Computed values

hexagonal La₃MgGaSe₇ (P6₃, no. 173) by r²SCAN+rVV10 -> electric field gradient (EFG) Vzz at lanthanum nuclei -8.20 ×10²¹ V/m², asymmetry parameter η of the La EFG tensor 0.92, magnitude of e²qQ/h at the La site 40.8 MHz, highest zero-field quadrupole resonance frequency of the La nuclei 7.95 MHz, electric field gradient (EFG) Vzz at magnesium nuclei -0.038 ×10²¹ V/m², asymmetry parameter η of the Mg EFG tensor 0.00
rhombohedral Re₂SSeTe₂ (R3m, no. 160) by DFT-LDA (remark: doubtful: it relaxed to a cell whose proportions differ from the given one's by over 8%) -> enthalpy of formation -0.04 eV per atom
cubic Ba₂TbSbO₆ (Fm3̄m, no. 225), conduction-band electrons by hybrid DFT (HSE06) -> thermopower at room temperature for a doping level of 1e+18 cm⁻³ -366 uV/K, thermopower at room temperature for a doping level of 1e+19 cm⁻³ -180 uV/K, thermopower at room temperature for a doping level of 1e+20 cm⁻³ -53 uV/K
Tl5Se2I (I4/mcm) by r²SCAN+rVV10 -> bulk elastic modulus 25 GPa
tetragonal thorium oxyselenide (ThOSe) (P4/nmm, no. 129), holes by r²SCAN + SOC (remark: The undoped crystal's own electrons and holes change the coefficient by 10 μV/K or more up to 10¹⁸ per cm³ at 900 K, and the second set's often at heavier doping and lower temperature too. Those values hang on the gap, and on giving electrons and holes the same relaxation time. r2SCAN usually makes a gap too narrow. HSE06 gives these bands a gap of 1.36 eV) -> peak thermoelectric power factor per relaxation time at room temperature for a thermopower magnitude of 100 μV/K or more 4.2 ×10¹⁰ W/(m K² s)
triclinic V₄O₅F₇ (P1, no. 1) by r²SCAN+U -> slope of Eg versus pressure -9.9 meV/GPa, calculated volume deformation potential of the band gap aV 0.26 eV, calculated dE_g^dir/d ln V 0.04 eV, slope of ln(magnetic moment) vs. ln(volume) 0.11, bulk modulus −V(∂P/∂V) 26.3 GPa
ScZrBi (I4/mmm) by vdW-DF2 (remark: without LO-TO splitting) -> top zone-centre optical mode 183 cm^-1
orthorhombic TiCu₅ (Cmmm, no. 65) by hybrid DFT (HSE06) -> D(E) averaged from about 0.4 eV below to about 0.4 eV above EF 0.481 states/eV per atom